Computed values

formula, space group, functional, calculated energy band gap [eV]
InGaAl2Sb4, I-4, HISS, 1.55
Zn2MoO4(TeO3), P21, PBE0, 5.63
CuAgAl2Se2Te2, P1, DD-r2SCANH, 2.32
Ca3Zn2In, Cmmm, DFT (r2SCAN), 0.00